DFT results

compound, symmetry, theory, Reuss bulk modulus at 300 K by r2SCAN [GPa]
rhombohedral Zr3B4C, R-3m, "r2SCAN, Reuss's bound at 300 K", 228.1
orthorhombic Y2Co3Al9, Cmcm, "r2SCAN, Reuss's bound at 300 K", 113.9